Within r2SCAN, Sr3Mg2P4 (space group C2/m) is found to have a unit cell volume of 441.4 Å³ and a number of atoms in the cell of 18.
Within r2SCAN, trigonal EuZnAsH (space group #156) is found to have a conventional cell volume (Z = 1) of 70.16 Å³ and a volume per atom of 17.54 Å³.